Calculated properties

Task: estimate the r²SCAN+U result for Fe1 Ga1 O4 Zn1 (space group Imma, #74).
Answer: volume per atom 10.6 Å³/atom

Task: estimate the r2SCAN result for Ir1 K2 O7 Sm2 (space group R-3c, #167) (at 300 K).
Answer: phonon frequency below which 50% of the heat is carried 46 cm^-1 and phonon frequency below which 90% of the heat is carried 113 cm^-1

Q: What does r2SCAN give for Mg2 S3 Zn1 (space group Cmc2_1, #36)?
A: The bulk elastic modulus is 65 GPa.

Task: estimate the r2SCAN result for K3MoN3 (space group Cmcm).
Answer: bulk-to-shear modulus ratio 1.92, speed of sound (longitudinal) 5.39 km s⁻¹, vt 2.99 km s⁻¹, vm 3.33 km s⁻¹, θD 367 K and theoretical minimum κL 0.87 W/(m·K)

Task: estimate the r2SCAN result for As2 Pb2 Ra1 (space group R-3m, #166).
Answer: r2SCAN band gap before spin-orbit correction 0.09 eV

Task: estimate the r²SCAN+rVV10 result for Ag1 Cl12 Cs4 Sb2 (space group R-3m, #166).
Answer: principal EFG component Vzz at the Ag site -0.25 ×10²¹ V/m², ηQ(Ag) 0.00, principal EFG component Vzz at the Sb site -3.23 ×10²¹ V/m², ηQ(Sb) 0.00, size of the Sb NMR quadrupolar coupling CQ 42.4 MHz and maximum antimony nuclear quadrupole resonance (NQR) frequency 12.7 MHz

Task: estimate the HSE06 result for O8 Sb3 Ta1 (space group Pc, #7).
Answer: calculated smallest direct gap 3.87 eV, calculated band gap including spin-orbit coupling 3.50 eV and calculated direct band gap with SOC 3.86 eV

Task: estimate the rMS-RPBEl result for Al1 In1 N4 Sc2 (space group Cmmm, #65).
Answer: ΔHf -0.97 eV atom⁻¹

Q: What does HSEsol give for Al3 Cu2 Pt1 (space group P4/mmm, #123)?
A: The calculated Eg is 0.00 eV.

Task: estimate the r2SCAN result for the (101) surface plane of Cd3 La2 Ni2 (space group Cmmm, #65) (no spin).
Answer: workfunction 3.13 eV

Q: What does r2SCAN give for Ni1 Pd2 Sc3 Sn3 (space group P-62m, #189)?
A: The distance between the nearest nickel and tin atoms is 2.63 Å, the distance between the nearest palladium and tin atoms is 2.77 Å and the distance between the nearest scandium and palladium atoms is 2.89 Å.

Q: What does r2SCAN give for As4 Ca1 Cu6 (space group I4/mmm, #139)?
A: The intraband plasma frequency is 4.36 eV, the square root of the mean-square Fermi velocity is 6.26 ×10⁵ m/s, the figure of merit ρ0λ is 16.6 ×10⁻¹⁶ Ω m², the minimum unscreened plasma frequency is 3.97 eV, the Drude plasma energy (maximum over directions) is 4.55 eV and the best-axis ρλ is 15.8 ×10⁻¹⁶ Ω m².

Task: estimate the r2SCAN result for Au1 Cu1 In2 (space group Amm2, #38).
Answer: product of resistivity and electron mean free path along the least favourable axis 10.8 ×10⁻¹⁶ Ω m²

Task: estimate the r²SCAN+rVV10 result for Au4 Bi5 Ga1 (space group C2/m, #12).
Answer: n(Au 5d) per atom summed over filled states 9.6, occupied Au 5d band centre relative to EF -5.00 eV, n(Ga 4s) per atom summed over filled states 1.5, occupied Ga 4s band centre relative to EF -6.44 eV, n(Ga 4p) per atom summed over filled states 2.2 and occupied Ga 4p band centre relative to EF -4.28 eV

Task: estimate the r2SCAN result for Cd3Al2Ge3O12 (space group Ia-3d).
Answer: magnetic moment 0.00 Bohr magnetons per atom

Task: estimate the HSE06+SOC result for mobile holes (h⁺) in orthorhombic-II HfO2.
Answer: Seebeck coefficient at 600 K and a carrier concentration of 1e+18 cm⁻³ 760 μV K⁻¹, Seebeck coefficient at 600 K and a carrier concentration of 1e+19 cm⁻³ 563 μV K⁻¹, Seebeck coefficient at 600 K and a carrier concentration of 1e+20 cm⁻³ 369 μV K⁻¹ and Seebeck coefficient at 600 K and a carrier concentration of 1e+21 cm⁻³ 196 μV K⁻¹